r2SCAN with HSE06 band edges gives the tin vacancy in kesterite Ag2ZnSnS4 a zero phonon line (hole capture at charge +1) of 0.90 eV and a relaxation energy (hole capture at charge +1) of 0.67 eV.
r2SCAN with HSE06 band edges gives the boron vacancy in MgB12C2 [Imma, orthorhombic] (site 8h at 0 0.09 0.68) a zero phonon line (hole capture at charge -1) of 1.84 eV, a relaxation energy (hole capture at charge -1) of 0.29 eV, a mean phonon energy (hole capture at charge -1) of 64 meV and an emission peak if radiative (hole capture at charge -1) of 1.55 eV.
r2SCAN with HSE06 band edges predicts that nitrogen on the oxygen site in ordered Mg0.25Zn0.75O [Pmn21, orthorhombic] (site 2a at 0 0.17 0.62) (remark: further charges may be stable) has a zero phonon line (hole capture at charge -1) of 2.00 eV, a relaxation energy (hole capture at charge -1) of 0.59 eV, a mean phonon energy (hole capture at charge -1) of 49 meV, a lower bound on the Huang Rhys factor (hole capture at charge -1) of 12.0, a classical barrier to nonradiative capture (hole capture at charge -1) of 0.85 eV and an emission peak if radiative (hole capture at charge -1) of 1.41 eV.
r2SCAN with HSE06 band edges predicts that the chlorine vacancy in UO2Cl2 [Pnma, orthorhombic] (remark: further charges may be stable) has a zero phonon line (hole capture at charge 0) of 2.46 eV, a relaxation energy (hole capture at charge 0) of 0.62 eV, a mean phonon energy (hole capture at charge 0) of 67 meV, a classical barrier to nonradiative capture (hole capture at charge 0) of 1.36 eV, an emission peak if radiative (hole capture at charge 0) of 1.84 eV and an emission width at 300 K (hole capture at charge 0) of 0.52 eV.
r2SCAN with HSE06 band edges predicts that a nitrogen antisite on the oxygen site in Ge2ON2 [Cmc21, orthorhombic] has a zero phonon line (electron capture at charge 0) of 2.27 eV, a relaxation energy (electron capture at charge 0) of 1.02 eV, a mean phonon energy (electron capture at charge 0) of 58 meV, a lower bound on the Huang Rhys factor (electron capture at charge 0) of 17.6, a classical barrier to nonradiative capture (electron capture at charge 0) of 0.38 eV and an emission peak if radiative (electron capture at charge 0) of 1.25 eV.
r2SCAN with HSE06 band edges predicts that N on O's site in Ba3P6O6N8 [P-3] has a zero phonon line (electron capture at charge 0) of 4.61 eV.
HSE06 gives Cr on Ta's site in B-Ta2O5 [C2/c] a zero phonon line (electron capture at charge -1) of 2.77 eV, a relaxation energy (electron capture at charge -1) of 1.21 eV, a mean phonon energy (electron capture at charge -1) of 87 meV, a lower bound on the Huang Rhys factor (electron capture at charge -1) of 13.9, a classical barrier to nonradiative capture (electron capture at charge -1) of 0.50 eV and an emission peak if radiative (electron capture at charge -1) of 1.56 eV.
r2SCAN with HSE06 band edges gives magnesium on the yttrium site in Y3O4Br [Cmcm, orthorhombic] (site 4c at 0 0.38 0.25) a zero phonon line (electron capture at charge 0) of 4.64 eV, a relaxation energy (electron capture at charge 0) of 1.20 eV, a mean phonon energy (electron capture at charge 0) of 41 meV, a lower bound on the Huang Rhys factor (electron capture at charge 0) of 29.0, a classical barrier to nonradiative capture (electron capture at charge 0) of 2.47 eV and an emission peak if radiative (electron capture at charge 0) of 3.44 eV.
r2SCAN with HSE06 band edges predicts that Cl on O's site in Li2O2 [C2/m] has a zero phonon line (hole capture at charge -1) of 2.63 eV.
r2SCAN with HSE06 band edges predicts that interstitial oxygen in BaZnP2O7 [P-1, triclinic] (remark: further charges may be stable) has a zero phonon line (electron capture at charge 0) of 3.52 eV.
r2SCAN+rVV10 with HSE06 band edges predicts that Pt vacancy in Pt2SnS6 [C2/m] has a zero phonon line (electron capture at charge +1) of 1.08 eV, a relaxation energy (electron capture at charge +1) of 0.33 eV, an emission peak if radiative (electron capture at charge +1) of 0.75 eV and an emission width at 300 K (electron capture at charge +1) of 0.32 eV.
r2SCAN with HSE06 band edges gives chlorine on the oxygen site in tetragonal Zn2TiO4 (site 8d at 0.02 0.26 0.25) (remark: further charges may be stable) a zero phonon line (hole capture at charge 0) of 3.53 eV, a relaxation energy (hole capture at charge 0) of 0.83 eV, a mean phonon energy (hole capture at charge 0) of 66 meV, a lower bound on the Huang Rhys factor (hole capture at charge 0) of 12.7, a classical barrier to nonradiative capture (hole capture at charge 0) of 2.18 eV and an emission peak if radiative (hole capture at charge 0) of 2.70 eV.
r2SCAN with HSE06 band edges predicts that Bi on Cu's site in Bi2CuSbO6 [P21/c] (remark: further charges may be stable) has a zero phonon line (hole capture at charge 0) of 1.68 eV, a relaxation energy (hole capture at charge 0) of 0.78 eV, a mean phonon energy (hole capture at charge 0) of 27 meV, a classical barrier to nonradiative capture (hole capture at charge 0) of 0.26 eV, an emission peak if radiative (hole capture at charge 0) of 0.89 eV and an emission width at 300 K (hole capture at charge 0) of 0.49 eV.
r2SCAN+rVV10 with HSE06 band edges predicts that Se on In's site in Zn3In2Se6 [R3] (site 3a at 0 0 0.16) has a zero phonon line (hole capture at charge -1) of 1.05 eV, a relaxation energy (hole capture at charge -1) of 0.34 eV, a mean phonon energy (hole capture at charge -1) of 17 meV, a classical barrier to nonradiative capture (hole capture at charge -1) of 0.37 eV, an emission peak if radiative (hole capture at charge -1) of 0.71 eV and an emission width at 300 K (hole capture at charge -1) of 0.32 eV.
r2SCAN with HSE06 band edges predicts that N on O's site in CaSe2O5 [Pbca] (site 8c at 0.24 0.13 0.77) has a zero phonon line (electron capture at charge 0) of 3.11 eV, a relaxation energy (electron capture at charge 0) of 0.99 eV, a mean phonon energy (electron capture at charge 0) of 57 meV, a lower bound on the Huang Rhys factor (electron capture at charge 0) of 17.4, a classical barrier to nonradiative capture (electron capture at charge 0) of 1.14 eV and an emission peak if radiative (electron capture at charge 0) of 2.12 eV.
r2SCAN with HSE06 band edges gives a ruthenium interstitial defect in polar orthorhombic ZrO2 (remark: further charges may be stable) a zero phonon line (hole capture at charge 0) of 3.36 eV, a relaxation energy (hole capture at charge 0) of 0.94 eV, a mean phonon energy (hole capture at charge 0) of 60 meV, a lower bound on the Huang Rhys factor (hole capture at charge 0) of 15.7 and an emission peak if radiative (hole capture at charge 0) of 2.42 eV.